DFT results

HSE06+SOC predicts that electrons in half-Heusler NbIrGe (space group F-43m) has a S (900 K, doping 1e+18 cm⁻³) of -579 μV/K, a S (900 K, doping 1e+19 cm⁻³) of -385 μV/K, a S (900 K, doping 1e+20 cm⁻³) of -200 μV/K and a S (900 K, doping 1e+21 cm⁻³) of -91 μV/K.
r2SCAN meta-GGA predicts that Ga2Ir3W (space group P4/mmm) has a CIELAB lightness L* of 80, an a* (CIELAB colour) of 3, a b* value of 7 and a chroma (C*ab) of 7.